Simulation summary

La2Co2Rh3B4 (space group Fmmm)
functional: r²SCAN
remark: the magnetic order is undecided
net spin moment: 0.0 μB/atom

Nb2NiSe2S4 (space group C2/m), n-type conduction
functional: r²SCAN + spin-orbit coupling
remark: The undoped crystal's own electrons and holes change the coefficient by 10 μV/K or more up to 10²¹ per cm³ at 300 K, up to 10²¹ at 600 K and up to 10²¹ at 900 K, and the second set's often at heavier doping and lower temperature too. Those values hang on the overlap, and on giving electrons and holes the same relaxation time. r2SCAN can close a real gap. HSE06 gives these bands no gap
thermopower at 900 K for a doping level of 1e+18 cm⁻³: -17 μV/K
thermopower at 900 K for a doping level of 1e+19 cm⁻³: -16 μV/K
thermopower at 900 K for a doping level of 1e+20 cm⁻³: -15 μV/K
thermopower at 900 K for a doping level of 1e+21 cm⁻³: -5 μV/K